According to PBEsol+DMFT, MoPt2Ag (110) [P4/mmm, #123] (3.9 Å thick film) has an electronic heat capacity coefficient γ of 7.556 mJ/(mol K²).

According to PET-OMAD-S (machine-learned potential), PtCoO2 [R-3m] has a lowest optical phonon at the zone centre (negative if imaginary) of 156.6 cm⁻¹, a mean linear thermal expansion coefficient at 300 K of 5.116 10⁻⁶/K, a thermal expansion coefficient across the c axis at 300 K of 5.402 10⁻⁶/K, a thermal expansion coefficient along the c axis at 300 K of 4.544 10⁻⁶/K, a mean Grüneisen parameter at 300 K of 1.317 and a heat capacity at constant pressure at 300 K of 70.80 J/(mol K).

According to PBEsol+DMFT, TiRu5 [P-62m, #189] has an electronic heat capacity coefficient γ of 24.024 mJ/(mol K²).

At the PBEsol+DMFT level, ZrVFe3Co [R3m] shows an electronic heat capacity coefficient γ of 39.876 mJ/(mol K²).

At the r²SCAN level, La2FeCo3Si4 [P-4m2, #115] shows an energy above hull of 18 meV/atom, a cohesive energy of 5.14 eV/atom, a states at Fermi level of 0.55 per eV per atom, an unenhanced Sommerfeld coefficient of 13.0 mJ/(mol K²) and a density of 6.30 g/cm³.

At the r²SCAN level, NaCePu2S4 [P2/m, #10] shows an energy above hull of 24 meV/atom, a cohesive energy of 5.03 eV/atom, a states at Fermi level of 0.45 per eV per atom, an unenhanced Sommerfeld coefficient of 8.48 mJ/(mol K²), a density of 6.88 g/cm³ and a formation energy with spin-orbit coupling of -2.084 eV/atom.

According to PBEsol+DMFT, Mn6CAs2 [P-31m, #162] (at 10 gigapascals) has an electronic heat capacity coefficient γ of 51.903 mJ/(mol K²).

According to r²SCAN, Ba3YIrO6 [R-3c, #167] has an isochoric heat capacity (50 K) of 55 J/(mol K), an isochoric heat capacity (100 K) of 120 J/(mol K), an isochoric heat capacity (200 K) of 198 J/(mol K), an isochoric heat capacity (298 K) of 232 J/(mol K), an isochoric heat capacity (600 K) of 263 J/(mol K) and an isochoric heat capacity (1000 K) of 270 J/(mol K).